First-principles data

YVB4 in P6/mmm, #191 was studied in DFT-PBEsol, where its cell volume equals 56.80 Å³, its number of atoms in the cell equals 6 and its volume per atom equals 9.467 Å³.

Sr2Ca2Zn3 in R-3m, #166 was studied in optPBE-vdW, where its cell volume (hexagonal axes) equals 653.7 Å³, its number of atoms in the cell equals 21 and its volume per atom equals 31.13 Å³.

Within MACE-MPA-0 (machine-learned potential), CSi9 in I-4m2, #119 is found to have a cell volume of 362.7 Å³ and a number of atoms in the cell of 20.

Within DFT-HSE06, ordered Ta0.25Nb0.75C in Pm-3m, #221 is found to have a cell volume (8 atoms) of 88.21 Å³ and a volume per atom of 11.03 Å³.

Within DFT-r2SCAN, ScZnIn in F-43m, #216 is found to have a cell volume of 255.2 Å³ and a number of atoms in the cell of 12.

Within revPBE+D3, L12 PdAu3 in Pm-3m, #221 is found to have a cell volume of 65.00 Å³, a number of formula units Z of 1 and a volume per atom of 16.25 Å³.

CsCrIBr2 in P4/mmm was studied in r²SCAN+U+rVV10, where its cell volume equals 161.8 Å³ and its number of formula units Z equals 1.

CaPdGa4 in Pmma was studied in DFT-r2SCAN, where its cell volume equals 223.1 Å³ and its number of formula units Z equals 2.